Simulation summary

We ran HSEsol on the (001) surface of Ni3Al in Pmmn (8.6 Å film) and found that its electron work function is 4.89 eV.